[r2SCAN] Hf6CrSn2 (P-62m), +2.4% biaxial strain in the (10-10) plane: theoretical band-gap energy = 0.00 eV
[r2SCAN] orthorhombic ZrNiRuZn (Pmmm, no. 47): average QTAIM charge of Zr = 1.54 e, average QTAIM charge of Ni = -0.59 e, average QTAIM charge of Ru = -0.96 e, average QTAIM charge of Zn = 0.01 e